Simulation summary

r²SCAN+rVV10 predicts that BaSrMnS3 in Pnma has an electron effective mass mn* (density of states) of 0.71 m_0, a NC (300 K) of 1.5e+19 cm^-3, an energy separation to the next conduction band of the same spin of 0.06 eV, a hole effective mass mp* of 4.7 m_0, a hole DOS effective mass of 4.3 m_0 and an effective density of states in the valence band at 300 K of 2.2e+20 cm^-3.
r²SCAN+U predicts that CoFeV4O12 in P1 has an electron effective mass mn* (density of states) of 6.2 m_0, a NC (300 K) of 3.8e+20 cm^-3, an energy separation to the next conduction band of the same spin of 0.01 eV, an energy distance to the bottom of the conduction band of opposite spin of 0.06 eV, a hole effective mass mp* of 22 m_0 and a hole DOS effective mass of 11 m_0.
r²SCAN+rVV10 predicts that RbNaTl2Br4 in #10 has an electron effective mass mn* (density of states) of 0.92 m_0, a NC (300 K) of 2.2e+19 cm^-3, an energy offset of the second conduction band from the first of 0.50 eV, a hole effective mass mp* of 1.4 m_0, a hole DOS effective mass of 1.5 m_0 and an effective density of states in the valence band at 300 K of 4.5e+19 cm^-3.
r2SCAN predicts that Zn2(HPO3)2·5H2O in #2 has an electron effective mass mn* (density of states) of 1.1 m_0, a NC (300 K) of 3e+19 cm^-3, an energy offset of the second conduction band from the first of 0.65 eV, a hole effective mass mp* of 15 m_0, a hole DOS effective mass of 9.5 m_0 and an effective density of states in the valence band at 300 K of 7.3e+20 cm^-3.